Simulation summary

DFT-LDA gives tetragonal AuGa2PSe2 (No. 119) a cell volume (12 atoms) of 269.8 Å³ and a volume per atom of 22.49 Å³.
PBEsol+D3 predicts that monoclinic SeSnTe (No. 5) has a unit cell volume (Z = 4) of 360.1 Å³.
SevenNet-0 (machine-learned potential) predicts that orthorhombic Cr2Si6W (No. 21) has a unit cell volume (18 atoms) of 226.1 Å³ and a volume per atom of 12.56 Å³.
SG4 gives Sn5CdTe6 (C2/m) a cell volume V of 719.2 Å³ and a number of formula units Z of 2.